Computed values

perovskite SrHfS3 (space group Pnma), Sr on Hf's site, in the growth that favours it most by r²SCAN with HSE06 band edges (remark: further charges may be stable) => formation energy E_f of the defect with charge 0 for a Fermi level at the top of the valence band 2.22 eV, formation energy E_f of the defect with charge -2 for a Fermi level at the top of the valence band 3.98 eV
Ca5SeS4 (space group C2/m, #12), selenium monovacancy, in the growth that favours it most by r²SCAN with HSE06 band edges (remark: further charges may be stable) => formation energy E_f of the defect with charge +2 for a Fermi level at the top of the valence band -3.81 eV, formation energy E_f of the defect with charge +1 for a Fermi level at the top of the valence band -2.23 eV, formation energy E_f of the defect with charge 0 for a Fermi level at the top of the valence band 0.44 eV
TmRbP4O12 (space group P2_1/c, #14), oxygen interstitial, in the growth that favours it most by r²SCAN with HSE06 band edges => formation energy E_f of the defect with charge +2 for a Fermi level at the top of the valence band 1.45 eV, formation energy E_f of the defect with charge +1 for a Fermi level at the top of the valence band 1.83 eV, formation energy E_f of the defect with charge 0 for a Fermi level at the top of the valence band 3.37 eV, formation energy E_f of the defect with charge -1 for a Fermi level at the top of the valence band 5.08 eV, formation energy E_f of the defect with charge -2 for a Fermi level at the top of the valence band 8.74 eV
Mg5Se4S (space group Immm), Tb on Mg's site, site 4i at 0 0 0.41, in the growth that favours it most by r²SCAN with HSE06 band edges => formation energy E_f of the defect with charge +1 for a Fermi level at the top of the valence band -1.93 eV, formation energy E_f of the defect with charge 0 for a Fermi level at the top of the valence band 0.75 eV